First-principles data

Formula; Functional; Interface separation energy [J/m2]; Shortest nearest-neighbor distance across the interface [Å]; Interface dipole (ID) [eV]
Pmna PdP2O6(210) on R-3 Zn2SiO4(21-31); r2SCAN+rVV10; 0.90; 1.94; 0.80